Computed values

When hexagonal Sr₃Ta₆Si₄O₂₆ (P-62m) is calculated with DFT (r2SCAN), the max. thickness-shear k² is 4.6 %, the largest effective e_31 of a substrate-clamped film is 1.35 C m⁻² and the (e_31,f²/ε)_max is 6.7 GPa.

We ran r2SCAN+rVV10 and r2SCAN on orthorhombic BaCaZnBi₂ (Cmc2₁) and found that its max. thickness-shear k² is 5.9 %, its largest effective e_31 of a substrate-clamped film is 0.72 C m⁻² and its (e_31,f²/ε)_max is 2.5 GPa.

When cubic AgBi₅S₈ (F-43m) is calculated with r2SCAN+rVV10 and r2SCAN, the max. thickness-shear k² is 0.4 %, the largest effective e_31 of a substrate-clamped film is 0.13 C m⁻² and the (e_31,f²/ε)_max is 0.07 GPa.

When triclinic Sn(PF₆)F (P1) is calculated with r2SCAN+rVV10 and r2SCAN, the max. thickness-shear k² is 12.2 %, the largest effective e_31 of a substrate-clamped film is 0.81 C m⁻² and the (e_31,f²/ε)_max is 4.9 GPa.